Simulation summary

Al<sub>3</sub>B<sub>4</sub> (space group #166), spin-orbit: if heavy
functional: linear response in r²SCAN
r2SCAN electron-phonon coupling constant λ including any spin-orbit correction: 0.49